Computed values

formula  symmetry  theory  result
ZrP2S7  Fddd  r²SCAN+rVV10  elastic constant (C11) 23.0 GPa; elastic constant (C12) 13.4 GPa; elastic constant (C13) 5.3 GPa; elastic constant (C22) 38.0 GPa; elastic constant (C23) 8.8 GPa; elastic constant (C33) 74.8 GPa
V3W3B8  Pmm2  DFT-r2SCAN  elastic constant (C44) 242 GPa; elastic constant (C55) 247 GPa; elastic constant (C66) 258 GPa
orthorhombic Ge2 Ir1 Tb1  Immm, No. 71  DFT-r2SCAN  elastic constant (C44) 72.0 GPa; elastic constant (C55) 40.5 GPa; elastic constant (C66) 63.7 GPa
orthorhombic La1 O16 V4 Y3  C222, No. 21  DFT-r2SCAN  elastic constant (C11) 309 GPa; elastic constant (C12) 84.2 GPa; elastic constant (C13) 85.3 GPa; elastic constant (C22) 153 GPa; elastic constant (C23) 127 GPa; elastic constant (C33) 156 GPa
tetragonal Nb3 Pd1 Rh2  P4/mmm, No. 123  DFT-r2SCAN  elastic constant (C11) 379 GPa; elastic constant (C12) 124 GPa; elastic constant (C13) 158 GPa; elastic constant (C33) 376 GPa; elastic constant (C44) 109 GPa; elastic constant (C66) 23.8 GPa
tetragonal Au1 Mg1 Y2  P4/mmm, No. 123  DFT-r2SCAN  elastic constant (C11) 98.7 GPa; elastic constant (C12) 57.3 GPa; elastic constant (C13) 44.0 GPa; elastic constant (C33) 66.2 GPa; elastic constant (C44) 37.6 GPa; elastic constant (C66) 40.8 GPa
monoclinic Hf1 S4 Ti1  P2/m, No. 10  r²SCAN+rVV10  elastic constant (C44) 11.8 GPa; elastic constant (C55) 11.9 GPa; elastic constant (C66) 62.1 GPa; elastic constant (C15) 3.3 GPa; elastic constant (C25) -3.2 GPa; elastic constant (C35) 0.0 GPa
hexagonal Au1 La3 S7 Sn1  P63, No. 173  DFT-r2SCAN  elastic constant (C11) 108 GPa; elastic constant (C12) 36.9 GPa; elastic constant (C13) 46.8 GPa; elastic constant (C33) 83.7 GPa; elastic constant (C44) 32.4 GPa
monoclinic Bi3 Hf1 Nb1 O9  P21, No. 4  DFT-r2SCAN  elastic constant (C46) -1.7 GPa
orthorhombic Pd3 Sb1 Sn2  Cmcm, No. 63  DFT-r2SCAN  elastic constant (C44) 61.9 GPa; elastic constant (C55) 61.3 GPa; elastic constant (C66) 17.5 GPa
CsCl-type DyZn  -  DFT-r2SCAN  elastic constant (C11) 95.0 GPa; elastic constant (C12) 50.7 GPa; elastic constant (C44) 45.6 GPa
C28H22Ag2Cl2O8  P-1  r²SCAN+rVV10  elastic constant (C45) 0.9 GPa; elastic constant (C46) -2.3 GPa; elastic constant (C56) 3.3 GPa
BiTaS4  C2/m  r²SCAN+rVV10  elastic constant (C11) 41.3 GPa; elastic constant (C12) 10.2 GPa; elastic constant (C13) 32.3 GPa; elastic constant (C22) 125 GPa; elastic constant (C23) 28.2 GPa; elastic constant (C33) 94.3 GPa
monoclinic Bi1 Se3 Y1  P21/m, No. 11  r²SCAN+rVV10  elastic constant (C44) 17.0 GPa; elastic constant (C55) 16.7 GPa; elastic constant (C66) 17.8 GPa; elastic constant (C15) 3.7 GPa; elastic constant (C25) 3.3 GPa; elastic constant (C35) 12.7 GPa
HP2-silicon(IV) sulfide  P21/c, No. 14  DFT-r2SCAN  elastic constant (C44) 24.4 GPa; elastic constant (C55) 19.7 GPa; elastic constant (C66) 24.3 GPa; elastic constant (C15) -3.9 GPa; elastic constant (C25) -1.5 GPa; elastic constant (C35) -6.4 GPa
orthorhombic Co3 Fe3 Ni2  Immm, No. 71  DFT-r2SCAN  elastic constant (C44) 39.3 GPa; elastic constant (C55) 155 GPa; elastic constant (C66) 169 GPa
K2Hg3Ge2S8  C2  r²SCAN+rVV10 and r²SCAN  elastic constant (C46) 0.1 GPa
monoclinic Nb9 O25 W1  C2, No. 5  r²SCAN+U  elastic constant (C46) 0.0 GPa
Zr2AuGa3  Cm  DFT-r2SCAN  elastic constant (C44) 86.4 GPa; elastic constant (C55) 60.1 GPa; elastic constant (C66) 77.2 GPa; elastic constant (C15) -3.3 GPa; elastic constant (C25) 13.5 GPa; elastic constant (C35) -5.2 GPa
geikielite (magnesium metatitanate)  -  DFT-r2SCAN  elastic constant (C11) 345 GPa; elastic constant (C12) 145 GPa; elastic constant (C13) 91.5 GPa; elastic constant (C33) 283 GPa; elastic constant (C44) 85.7 GPa; elastic constant (C14) 15.5 GPa
rhombohedral Mg1 Mn2 O6 Sn1  R3, No. 146  r²SCAN+U  elastic constant (C15) -1.1 GPa
monoclinic calcium monoaluminate  P21, No. 4  DFT-r2SCAN  elastic constant (C11) 181 GPa; elastic constant (C12) 73.0 GPa; elastic constant (C13) 61.1 GPa; elastic constant (C22) 153 GPa; elastic constant (C23) 34.9 GPa; elastic constant (C33) 128 GPa
GeSiON2  Cm  DFT-r2SCAN  elastic constant (C46) -1.2 GPa
tetragonal Mn4 P4 Ta5  I4/m, No. 87  DFT-r2SCAN  elastic constant (C11) 347 GPa; elastic constant (C12) 89.4 GPa; elastic constant (C13) 163 GPa; elastic constant (C33) 336 GPa; elastic constant (C44) 156 GPa; elastic constant (C66) 107 GPa